Computed values

r2SCAN run on Ti₄CN₃ (space group Pm3̄m, cubic) finished: unit cell volume = 76.96 Å³, number of formula units Z = 1
r2SCAN run on Ba₂PdAg₂ (space group C2/m, monoclinic) finished: cell volume = 622.4 Å³, number of formula units Z = 4